{"formula": "La2Rh2Sn", "sg": "Immm", "xc": "DFT (r2SCAN)", "electronic DOS at the Fermi energy [per eV per atom]": 0.82}
{"formula": "PaSe2S", "sg": "P2_1/m", "xc": "r2SCAN+rVV10", "PDOS(EF) of protactinium 6d orbitals per eV per atom of Pa": 0.096, "PDOS(EF) of protactinium 5f orbitals per eV per atom of Pa": 1.80, "PDOS(EF) of selenium 4p orbitals per eV per atom of Se": 0.14, "PDOS(EF) of sulfur 3p orbitals per eV per atom of S": 0.018}
{"formula": "ZrPtGe(100) (Pnma) deposited on LiF(100) (Fm-3m)", "xc": "r2SCAN+rVV10 with HSE06 band edges", "remark": "this method failed a lab check: a barrier's change between two metals on one substrate", "n-SBH [eV]": 4.48, "p-SBH [eV]": 7.37}
{"formula": "Li2HgSiS2Se2", "sg": "Fmm2", "xc": "hybrid DFT (HSE06)", "E_f [eV/atom]": -0.90}
{"formula": "Cr2CoAl3", "sg": "P4/mmm", "xc": "DFT (PBEsol)", "remark": "not the ground state", "C13 [GPa]": 131.4, "C33 [GPa]": 206.7, "C44 [GPa]": 132.1, "maximum local spin moment [μ_B]": 2.273, "Poisson's ratio (Voigt–Reuss–Hill average)": 0.258, "polycrystalline longitudinal elastic wave velocity vl [km/s]": 6.819}
{"formula": "Rb3Au7", "sg": "Cmmm", "case": "electrons", "xc": "HSE06 + SOC", "thermoelectric power at 900 K and a carrier density of 1e+18 cm⁻³ [uV/K]": -2, "thermoelectric power at 900 K and a carrier density of 1e+19 cm⁻³ [uV/K]": -2, "thermoelectric power at 900 K and a carrier density of 1e+20 cm⁻³ [uV/K]": -2, "thermoelectric power at 900 K and a carrier density of 1e+21 cm⁻³ [uV/K]": 1}
{"formula": "CaRhPtSi2", "sg": "I-4m2", "xc": "DFT (r2SCAN)", "PDOS(EF) of calcium 3d orbitals per eV per atom of Ca": 0.30, "PDOS(EF) of rhodium 4d orbitals per eV per atom of Rh": 0.68, "PDOS(EF) of platinum 5d orbitals per eV per atom of Pt": 0.39, "PDOS(EF) of silicon 3p orbitals per eV per atom of Si": 0.36}
{"formula": "Fm-3m VH2(111) on Fm-3m La(100)", "xc": "r2SCAN+rVV10", "work of interfacial separation [J/m²]": 1.91, "shortest film–substrate distance [angstrom]": 2.36, "work function of the film minus that of the substrate [eV]": 1.71}
{"formula": "Fe3Pt2", "sg": "Fdd2", "xc": "DFT (r2SCAN)", "Fe 3d orbital occupancy per atom": 6.6, "mean energy of the filled iron 3d states measured from the Fermi level [eV]": -3.26, "Pt 5d orbital occupancy per atom": 9.1, "mean energy of the filled platinum 5d states measured from the Fermi level [eV]": -3.89}
{"formula": "a-Ta14.9Nb10.4La4.5O70.1", "xc": "r2SCAN+rVV10", "remark": "a learned potential made the glass", "glass-limit thermal conductivity at room temperature from Cahill's formula [W m-1 K-1]": 0.75, "Cahill–Pohl κ_min(T → ∞) [W m-1 K-1]": 0.81, "longitudinal sound velocity [km/s]": 4.07, "shear wave speed [km/s]": 2.23}
{"formula": "Ag5PSe6", "sg": "C2/m", "xc": "DFT (r2SCAN)", "mean net atomic charge of Ag from Bader analysis [e]": 0.40, "mean net atomic charge of P from Bader analysis [e]": 0.46, "mean net atomic charge of Se from Bader analysis [e]": -0.41}
{"formula": "alpha-Al2O3", "sg": "R-3c", "case": "N-Zr pair (N_O–Zr_Al)", "xc": "PBE0", "remark": "N_O–Zr_Al(+4) may not be converged; the host may rearrange around N_O–Zr_Al(+4)", "charge-state transition level (+2/+4) referenced to the VBM [eV]": 1.24}